Computed values

r2SCAN gives Ga$_2$SeS$_2$ (space group Cc, monoclinic) a pressure coefficient of the band gap dE_g/dP of 70.3 meV/GPa, a calculated change in band gap per unit volumetric strain of -2.51 eV, a calculated direct band gap deformation potential ∂E$_g$,dir/∂ln V of -2.51 eV and an incompressibility K of 35.7 GPa.